DFT results

Formula & Symmetry & Method & Result \\
\hline
monoclinic Pb3BiV3O12 & Cc, No. 9 & vdW-DF-cx & conventional cell volume (76 atoms) 1238 Å³ \\
rhombohedral HgZnSSe & R3m, No. 160 & DFT (PBEsol) & conventional cell volume (hexagonal axes) 858.8 Å³; number of formula units Z 9 \\
tetragonal CsAuI3 perovskite & - & DFT (PBE) & conventional cell volume 896.2 Å³; number of atoms in the cell 20; volume per atom 44.81 Å³ \\
hexagonal Sc6PdTe2 & P-62m, No. 189 & r2SCAN meta-GGA & conventional cell volume 200.1 Å³; number of formula units Z 1; volume per atom 22.23 Å³ \\
tetragonal YInN2 & P4/mmm, No. 123 & PET-MAD-S 1.6 (machine-learned potential) & conventional cell volume (Z = 1) 54.97 Å³ \\
hexagonal Ca3CoN3 & P63/m, No. 176 & r2SCAN meta-GGA & conventional cell volume 220.5 Å³; number of formula units Z 2 \\
orthorhombic BaMoAgP3 & C2221, No. 20 & r2SCAN meta-GGA & conventional cell volume 585.8 Å³; number of formula units Z 4 \\
hexagonal MnCoP & P-62m, No. 189 & DFT (PBE) & conventional cell volume (9 atoms) 101.6 Å³ \\
orthorhombic NbIr2Ni & Cmcm, No. 63 & DFT (PBEsol) & conventional cell volume (16 atoms) 221.4 Å³; volume per atom 13.84 Å³ \\
monoclinic GeO2 (germanium dioxide) & C2/m, No. 12 & HSE06 hybrid DFT & conventional cell volume (18 atoms) 175.5 Å³ \\
tetragonal Sn2CSi5 & P-42m, No. 111 & HSE06 hybrid DFT & conventional cell volume 160.8 Å³; number of formula units Z 1 \\
orthorhombic Ga2Al2PN3 & Pmm2, No. 25 & r²SCAN+D3(BJ)-ATM & conventional cell volume (8 atoms) 102.0 Å³ \\
Pb15IrTe24 & P1 & r²SCAN+rVV10 & conventional cell volume 1334 Å³; number of formula units Z 1 \\
silver hollandite (AgMn4O8) & - & r2SCAN meta-GGA & conventional cell volume (26 atoms) 266.8 Å³ \\
monoclinic LiAgGe2Te3 & Cm, No. 8 & r2SCAN meta-GGA & conventional cell volume 367.9 Å³; number of formula units Z 2 \\
monoclinic NaRuIrO6 & P21/m, No. 11 & r2SCAN meta-GGA & conventional cell volume 200.2 Å³; number of formula units Z 2; volume per atom 11.12 Å³ \\
cubic Co3Rh4In & Im-3m, No. 229 & r2SCAN meta-GGA & conventional cell volume 223.5 Å³; number of atoms in the cell 16 \\
monoclinic Hf3Ta3W2C8 & P2/m, No. 10 & HSE06 hybrid DFT & conventional cell volume 180.0 Å³; number of formula units Z 1 \\
trigonal Ba3SrNb2O9 & P-3m1, No. 164 & DFT (PBEsol) & conventional cell volume 231.9 Å³; number of formula units Z 1 \\
tetragonal TiTa2Al4 & I4/mmm, No. 139 & MS-B86bl & conventional cell volume 239.1 Å³; number of atoms in the cell 14 \\
orthorhombic C8H5F6NO4S2 & Fdd2, No. 43 & r²SCAN+rVV10 & conventional cell volume 2404 Å³; number of formula units Z 8; volume per atom 11.56 Å³ \\
rhombohedral YSc3Ru6Ni2 & R3m, No. 160 & DFT (PBEsol) & conventional cell volume (hexagonal axes, Z = 3) 560.0 Å³ \\
monoclinic Cu2SnS3 (dicopper tin trisulfide) & Cc, No. 9 & B3LYP & conventional cell volume (24 atoms) 516.2 Å³; volume per atom 21.51 Å³ \\
rhombohedral InAlO3 & R3c, No. 161 & revPBE+D3(BJ) & conventional cell volume (hexagonal axes) 307.4 Å³; number of atoms in the cell 30 \\
monoclinic SnGeSi4 & Cm, No. 8 & PET-OMat-S (machine-learned potential) & conventional cell volume (Z = 2) 277.0 Å³ \\
TiAuTl2 & P4/mmm & SCAN+rVV10 & conventional cell volume 79.36 Å³; number of atoms in the cell 4; volume per atom 19.84 Å³ \\
NaLiCe2S4 & Imma & r2SCAN meta-GGA & conventional cell volume 771.8 Å³; number of atoms in the cell 32 \\
trigonal Sr5PbTe6 & P-31m, No. 162 & r2SCAN meta-GGA & conventional cell volume (Z = 1) 453.7 Å³ \\
cubic MgMnAu2 & Fm-3m, No. 225 & r2SCAN meta-GGA & conventional cell volume 270.5 Å³; number of formula units Z 4; volume per atom 16.90 Å³ \\
tetragonal Pb3Sn2ZnSe6 & P4mm, No. 99 & DFT (PBEsol) & conventional cell volume (Z = 1) 316.5 Å³ \\
Ag2SnGeSi2P6 & P1 & HISS & conventional cell volume 248.6 Å³; number of atoms in the cell 12; volume per atom 20.71 Å³ \\
PtAu5 & Cmmm & EAM (force field) & conventional cell volume (12 atoms) 212.1 Å³; volume per atom 17.68 Å³ \\